DFT results

ZrHSeCl (R3m, No. 160) | r²SCAN+rVV10 | formation enthalpy -1.5 eV/atom
P₂SeO₇ (Pa-3, No. 205) | r2SCAN | K/μ 3.10 | speed of sound (longitudinal) 5.83 km/s | transverse wave speed c_T 2.77 km/s | mean sound velocity v_m 3.12 km/s | Debye temperature 389 K | minimum lattice contribution to the thermal conductivity 1.1 W/(m·K)
Al₃Cu₂Co (11-20) surface (P3m1, No. 156), 6.8 Å thick layer | PBEsol | E_vac − E_F 4.3 eV
Ta₃TiSi₂ (Fmm2, No. 42), +0.5% equibiaxial strain in (001) | HSE06 (remark: without LO-TO splitting) | top zone-centre optical mode 433 cm^-1
LaYAu2Bi4 (P4mm) | r²SCAN+rVV10 | bandwidth of hyperbolic dispersion 0.00 eV | mean imaginary part of the interband dielectric function from 800 to 2500 nm 34
AgLaSrSe₃ (C2/m, No. 12), -1.5% equibiaxial strain in (010) | PET-OMAD-S (machine-learned potential) | energy relative to the unstrained structure 2.000 meV atom⁻¹ | average in-plane stress (tensile positive) -0.832 GPa
AuZrP2 (P4/nmm) | MACE-MPA-0 (machine-learned potential) (remark: without LO-TO splitting) | top zone-centre optical mode 269 cm^-1
orthorhombic YGe (010)/orthorhombic GeSe (100) interface | r²SCAN+rVV10 with HSE06 band edges (remark: this method failed a lab check: a barrier's change between two metals on one substrate) | φ_Bn 0.44 eV | φ_Bp 0.89 eV
VBa₂N₃ (Cmce, No. 64), nitrogen interstitial | r²SCAN with HSE06 band edges (remark: further charges may be stable) | number of unpaired electrons in the +3 charge state 0.00 | number of unpaired electrons in the +2 charge state 1 | number of unpaired electrons in the +1 charge state 2 | number of unpaired electrons in the 0 charge state 1 | number of unpaired electrons in the -1 charge state 0.00
Bi2OS2 (C2/m) | Boltzmann equation in r²SCAN+rVV10 | wave-like tunneling fraction of the lattice thermal conductivity at room temperature from the Boltzmann transport equation with r2SCAN 8.00 % | κ_L,max/κ_L,min at room temperature (r2SCAN, BTE) 4.50 | smallest principal value of the lattice thermal conductivity tensor at room temperature from the Boltzmann transport equation with r²SCAN 1.01 W/(m·K) | average relative linewidth ⟨Γ/ω⟩ at room temperature from the r2SCAN phonon Boltzmann equation 3.90 % | average κ_L at room temperature (BTE, r2SCAN) 2.34 W/(m·K)
amorphous Ge13Te87 | r2SCAN (remark: a learned potential made the glass) | dielectric constant κ (static) 31.631
ZrTe₅ (zirconium pentatelluride) (Cm, No. 8), electrons as charge carriers | HSE06 with spin–orbit coupling | (S²σ/τ)_max at room temperature 12 ×10¹⁰ W/(m K² s) | (S²σ/τ)_max at T = 600 K 35 ×10¹⁰ W/(m K² s) | (S²σ/τ)_max at T = 900 K 58 ×10¹⁰ W/(m K² s)